Q: What does r²SCAN give for tetragonal Al2Nb2Ti [P4/mbm]?
A: The bare plasma frequency ωpl is 3.71 eV, the rms Fermi velocity ⟨v_F²⟩^(1/2) is 3.61 ×10⁵ m/s, the product of electrical resistivity ρ and carrier mean free path λ is 13.5 ×10⁻¹⁶ Ω m², the minimum unscreened plasma frequency is 2.45 eV, the ωp,max is 5.41 eV and the product of bulk resistivity and mean free path (ρ0λ) along the optimal axis is 6.49 ×10⁻¹⁶ Ω m².

Q: What does r²SCAN give for orthorhombic Ga3ZnY4 [Imm2]?
A: The bare plasma frequency ωpl is 2.75 eV, the rms Fermi velocity ⟨v_F²⟩^(1/2) is 3.44 ×10⁵ m/s, the product of electrical resistivity ρ and carrier mean free path λ is 23.8 ×10⁻¹⁶ Ω m², the minimum unscreened plasma frequency is 1.46 eV, the ωp,max is 3.87 eV and the product of bulk resistivity and mean free path (ρ0λ) along the optimal axis is 12.7 ×10⁻¹⁶ Ω m².